MgCu2 (Fd-3m) | RPBE | volume of the unit cell: 361.9 Å³ | number of atoms in the cell: 24
AuAg (No. 156) | PBEsol | volume of the unit cell (Z = 2): 67.32 Å³
V2IrO5 (No. 6) | r2SCAN+U | volume of the unit cell (80 atoms): 829.6 Å³
Zn8Se7S (F-43m) | r2SCAN | volume of the unit cell: 1429 Å³ | number of formula units Z: 4
CuLa3Ge3 (No. 44) | r2SCAN | volume of the unit cell (14 atoms): 350.6 Å³ | volume per atom: 25.04 Å³
CuPtTi (No. 129) | PBEsol | volume of the unit cell: 85.66 Å³ | number of atoms in the cell: 6
MoTi2Te6 (No. 187) | r2SCAN+rVV10 | volume of the unit cell (Z = 1): 252.7 Å³
NbZrSiC (No. 186) | LDA | volume of the unit cell: 114.2 Å³ | number of formula units Z: 2 | volume per atom: 14.28 Å³
ZnCdO2 (No. 160) | PET-OMat-S (machine-learned potential) | volume of the unit cell (hexagonal axes): 350.3 Å³ | number of atoms in the cell: 24
Sc2Sr3O5Te (No. 123) | AM05 | volume of the unit cell: 188.7 Å³ | number of atoms in the cell: 11
monoclinic YNa3Cl6 | r2SCAN+rVV10 | volume of the unit cell: 486.2 Å³ | number of atoms in the cell: 20 | volume per atom: 24.31 Å³
Zr2GeSiO8 (No. 82) | MACE-MPA-0 (machine-learned potential) | volume of the unit cell: 253.9 Å³ | number of atoms in the cell: 24 | volume per atom: 10.58 Å³
PbSn3S2Se2 (No. 12) | PBEsol | volume of the unit cell (16 atoms): 407.7 Å³
AlGaPSb (No. 25) | SevenNet-0 (machine-learned potential) | volume of the unit cell: 99.46 Å³ | number of atoms in the cell: 4 | volume per atom: 24.86 Å³
SnBa4Te5 (No. 139) | r2SCAN+rVV10 | volume of the unit cell: 822.8 Å³ | number of formula units Z: 2
HgGeTe (P3m1) | r2SCAN+rVV10 | volume of the unit cell (Z = 1): 81.27 Å³ | volume per atom: 27.09 Å³
BiSr3O6 (No. 148) | PBEsol | volume of the unit cell (hexagonal axes, 30 atoms): 491.2 Å³ | volume per atom: 16.37 Å³
LiBF4 (Cmcm) | LDA (remark: doubtful: it relaxed to a cell whose proportions differ from the given one's by over 8%) | volume of the unit cell (Z = 4): 218.2 Å³
NiPtGe2 (No. 26) | r2SCAN+rVV10 | volume of the unit cell (Z = 2): 117.5 Å³ | volume per atom: 14.69 Å³
Fe3Ni3O8 (No. 44) | r2SCAN+U | volume of the unit cell: 288.1 Å³ | number of formula units Z: 2
Ga5Pr3O12 (No. 26) | r2SCAN | volume of the unit cell (Z = 2): 452.8 Å³
Co2ZrLaSi2 (No. 164) | r2SCAN | volume of the unit cell (Z = 1): 106.1 Å³
Cr2CuS4 (No. 12) | PBEsol (remark: not the ground state) | volume of the unit cell (14 atoms): 202.7 Å³
PdRuZrSi2 (No. 119) | r2SCAN | volume of the unit cell: 154.8 Å³ | number of atoms in the cell: 10
W5B6 (No. 194) | r2SCAN | volume of the unit cell: 240.0 Å³ | number of atoms in the cell: 22
Cu6Zn3As4S12 (R3) | r2SCAN+rVV10 | volume of the unit cell (hexagonal axes, 75 atoms): 1406 Å³
wurtzite BP | PET-OMAD-S+D3(BJ) (machine-learned potential) | volume of the unit cell (Z = 2): 45.23 Å³
Ga3As2Sb (Imm2) | PBEsol | volume of the unit cell (12 atoms): 294.3 Å³ | volume per atom: 24.53 Å³
Al2Ga3Sb5 (No. 5) | PBE | volume of the unit cell: 602.4 Å³ | number of formula units Z: 2
C2H2Cl4 (No. 14) | MACE-MPA-0+D3(BJ) (machine-learned potential) | volume of the unit cell: 285.4 Å³ | number of atoms in the cell: 16
ZrRuN (P4/nmm) | HSE06 | volume of the unit cell (Z = 2): 75.84 Å³
CdSmCsSe3 (No. 63) | r2SCAN-L | volume of the unit cell (24 atoms): 785.5 Å³